{"formula": "amorphous As13Ge11Sb5Te71", "xc": "r²SCAN with HSE06's shift", "remark": "a learned potential made the glass", "n at 1550 nm": 4.632}
{"formula": "a-Sb4TeS5", "xc": "r²SCAN with HSE06's shift", "remark": "a learned potential made the glass", "n at 1550 nm": 3.075}
{"formula": "amorphous germanium-silicon-tellurium (36 at.% Ge, 27 at.% Si and 37 at.% Te)", "xc": "r²SCAN with HSE06's shift", "remark": "a learned potential made the glass", "n at 1550 nm": 4.222}
{"formula": "amorphous Sb33Ge10Se57", "xc": "r²SCAN with HSE06's shift", "remark": "a learned potential made the glass", "n at 1550 nm": 3.231}
{"formula": "amorphous Si36Ge8Se56", "xc": "r²SCAN with HSE06's shift", "remark": "a learned potential made the glass", "n at 1550 nm": 2.432}
{"formula": "amorphous germanium-arsenic-selenium (5 at.% Ge, 11 at.% As and 84 at.% Se)", "xc": "r²SCAN with HSE06's shift", "remark": "a learned potential made the glass", "n at 1550 nm": 2.714}
{"formula": "amorphous germanium-tellurium (39 at.% Ge and 61 at.% Te)", "xc": "r²SCAN with HSE06's shift", "remark": "a learned potential made the glass", "n at 1550 nm": 4.636}
{"formula": "amorphous arsenic-antimony-selenium (35 at.% As, 30 at.% Sb and 35 at.% Se)", "xc": "r²SCAN with HSE06's shift", "remark": "a learned potential made the glass", "n at 1550 nm": 4.175}
{"formula": "amorphous Sb21Ge10Te59Se10", "xc": "r²SCAN with HSE06's shift", "remark": "a learned potential made the glass", "n at 1550 nm": 4.641}
{"formula": "amorphous indium-antimony-tellurium (6 at.% In, 20 at.% Sb and 74 at.% Te)", "xc": "r²SCAN with HSE06's shift", "remark": "a learned potential made the glass", "n at 1550 nm": 4.922}